crystal; space group; functional; volume of the unit cell [Å³]; number of atoms in the cell
orthorhombic NbMo3; Immm, No. 71; MACE-MPA-0 (machine-learned potential); 130.3; 8